Calculated properties

Formula; Symmetry; Functional; Remark; Total spin moment [μB/formula unit]
Li₂Hg₂Zn; P4/m, #83; r2SCAN meta-GGA; -; 0.00
Y₂VO₄(PO₄); I-4m2, #119; r2SCAN meta-GGA; -; 0.00
Cs₂OsBr₆; Fm-3m, #225; DFT-LDA; -; 2.03
TiReS4; P-3m1; LAK; another spin order may be lower; 0.85
Ag₂CdSiS₄; I-42m, #121; HSEsol; -; 0.00
KV₅Se₈; Cm, #8; r2SCAN+rVV10; the magnetic order is undecided; 2.00
Cs₂LiCdSb₂; Ibam, #72; r2SCAN+rVV10; -; 0.47
MgFeRhO₄; Imma, #74; r2SCAN+U; -; 0.00
hexagonal Gd₂O₃; P-3m1, #164; EV93; other calculations of this phase find no net moment; 14.0
Mn₆FeCo₅; Immm, #71; HISS; -; 32.09
Li₄(BH₄)(NH₂)₃; I2₁3, #199; HSE06 hybrid DFT; -; 0.00
AgTaMo2S6; Cm; HSE06 hybrid DFT; -; 0.00
AgAuO2; C2/m; r2SCAN+rVV10; -; 0.00
Fe3MnPtNi7; Pmmm; HSE06 hybrid DFT; another spin order may be lower; 20.56
CdMnO2; R-3m; r2SCAN+U; -; 0.00
L10 NiFe; P4/mmm; WC; -; 3.16